Computed values

| Crystal | Symmetry | Method | Result |
|---|---|---|---|
| intermetallic Sc3RhGa2 | P4/mmm, No. 123 | DFT (PBEsol) | lowest zone-center optical phonon frequency (negative if imaginary) 100.4 cm-1; electron-phonon coupling parameter 0.348; conduction-electron mean free path at 300 K 5.942 nm |
| TaNi15Ge4 (tantalum nickel germanide) | P4/mmm, No. 123 | DFT (r2SCAN) | bandwidth of hyperbolic dispersion 0.00 eV; absorptive part ε2 of the interband dielectric function averaged from 800 to 2500 nm 54 |